r2SCAN+rVV10 run on C15H14Cl2N2O2 (P-1) finished: energy above hull = 270 meV/atom, cohesive energy = 4.92 eV/atom, density = 1.50 g/cm³
r2SCAN+rVV10 run on Fd-3m Si(100) on Pnma YScO3(001), fit 2 finished: work of separation = 1.58 J/m², shortest distance across = 1.72 Å, interface dipole = 2.29 eV
r2SCAN run on CrRh2Pt (I-4m2) finished: mean Bader charge (Cr) = 1.07 e, mean Bader charge (Rh) = -0.20 e, mean Bader charge (Pt) = -0.67 e
r2SCAN+rVV10 run on bilayer with BiTeCl on top of TeO2 finished: binding energy = 11.2 meV/Å², spacing = 2.99 Å, interface dipole = -0.0114 eV
r2SCAN+rVV10 on a learned potential's paths run on BaCuScTe2Se (Cmcm), Cu vacancy diffusion, ion charge: 1, path: the easiest finished: migration barrier = 1.06 eV
r2SCAN with HSE06's shift run on a-Al0.61Si0.34B0.05O0.8N0.58 (remark: a learned potential made the glass) finished: theoretical Tauc gap = 5.192 eV, refractive index at 633 nm = 1.809
r2SCAN run on Y4CoSn8 (Pmm2) finished: energy above hull = 27 meV/atom, cohesive energy = 4.20 eV/atom, density = 6.98 g/cm³, formation energy with spin-orbit coupling = -0.564 eV/atom
r2SCAN run on C15 LaPt2 (Fd-3m) finished: net magnetic moment = 0.00 μB per atom
HSE06 run on Cs6AlSb3 (P21/m) finished: theoretical band gap = 1.25 eV
r2SCAN with HSE06 band edges run on CaGe4O9 (C2), O vacancy (V(O)), site 4c at 0.22 0.67 0.4, in the growth that favours it most (remark: further charges may be stable) finished: formation energy with Fermi level in mid gap = -0.03 eV
RPBE run on Fe2MnGa (Fm-3m) finished: lattice constant a = 5.736 Å
r2SCAN run on La3Au5Si2 (P-6m2) finished: formation energy = -0.84 eV per atom
r2SCAN+rVV10 run on C30H32N2O2S2Si2 (P-1) finished: volume = 10.4 Å³ per atom
r2SCAN+rVV10 run on CuHfSnO5 (P1) finished: net magnetic moment = 0.00 μB per atom
r2SCAN+D3(BJ) run on LiAsCO (Cmcm) finished: mean electron effective mass = 0.84 electron masses
r2SCAN+D4 run on Bi8Se3 (R-3m) finished: volume = 32.7 Å³ per atom
HSE06 run on KIn4I5 (I4/m) finished: mean electron effective mass = 0.36 electron masses
r2SCAN run on HgZnS2 (R3m) finished: volume = 22.6 Å³ per atom
r2SCAN with HSE06 band edges run on TiSn3O8 (Immm), Sb substitutional on Sn (Sb(Sn)), site 2b at 0 0.5 0.5, in the growth that favours it most finished: formation energy with Fermi level at valence band top (charge +1) = -2.96 eV, formation energy with Fermi level at valence band top (charge -1) = 3.83 eV
r2SCAN+rVV10 run on C14H12O3 (P-1) finished: electrons per atom (filled shells, C 2p) = 2.8, band centre from the valence band top (filled shells, C 2p) = -4.64 eV, electrons per atom (filled shells, H 1s) = 0.7, band centre from the valence band top (filled shells, H 1s) = -5.43 eV, electrons per atom (filled shells, O 2p) = 4.5, band centre from the valence band top (filled shells, O 2p) = -4.37 eV
r2SCAN run on ScPt6Ag (P4/mmm), -0.8% biaxial strain in the (001) plane finished: density of states within about 0.2 eV of the Fermi level = 0.891 states/eV per atom, energy relative to the unstrained cell = 1.799 meV/atom, mean in-plane stress, positive in tension = -2.243 GPa
r2SCAN run on ThCr2Si2-type YIr2Si2 finished: resistivity times mean free path along worst axis = 20.9 ×10⁻¹⁶ Ω m²
r2SCAN+rVV10 run on CsNaPdP2 (Cmcm) finished: volume = 24.8 Å³ per atom
r2SCAN+rVV10 run on C12H11NO2S2 (P-1) finished: energy above hull = 239 meV/atom, cohesive energy = 4.92 eV/atom, density = 1.60 g/cm³